DFT results

compound  space group  functional  result
Cu₆SnWSeS₇  R3m, No. 160  HSE06  unit cell volume (hexagonal axes) 995.3 Å³; number of formula units Z 3
VAs  I41md  PBEsol  unit cell volume (Z = 4) 116.8 Å³
cubic perovskite BaGeO3  Pm-3m  PBE  unit cell volume 64.70 Å³; number of atoms in the cell 5
BeMgSe₂  P-4m2, No. 115  LDA  unit cell volume 82.70 Å³; number of formula units Z 1
ordered Cd₀.₅Hg₀.₅Te  R3m, No. 160  PET-MAD-S 1.6+D3(BJ) (machine-learned potential)  unit cell volume (hexagonal axes, 12 atoms) 416.0 Å³; volume per atom 34.66 Å³
ScPdAs  F-43m  PBEsol  unit cell volume (Z = 4) 222.2 Å³
In2AsSe  P-3m1  r2SCAN+rVV10  unit cell volume 232.6 Å³; number of atoms in the cell 8
GeSb  Fm-3m  MACE-MPA-0 (machine-learned potential)  unit cell volume (Z = 4) 196.5 Å³
AsTeF  P-1, No. 2  r2SCAN+rVV10  unit cell volume (Z = 12) 833.0 Å³; volume per atom 23.14 Å³
Br₂ICl  C2/m, No. 12  PET-OMAD-S+D3(BJ) (machine-learned potential)  unit cell volume 467.8 Å³; number of atoms in the cell 16
BaCaCd  P2₁/m, No. 11  r2SCAN  unit cell volume 256.9 Å³; number of atoms in the cell 6
CuTlO₂  R-3m, No. 166  PBEsol  unit cell volume (hexagonal axes) 183.2 Å³; number of atoms in the cell 12; volume per atom 15.27 Å³